DFT results

Fe2PdPt in I-4m2; HSE06 (remark: doubtful: this method may have relaxed the cell to another structure than the given one); unit-cell volume 115.0 Å³; number of atoms in the cell 8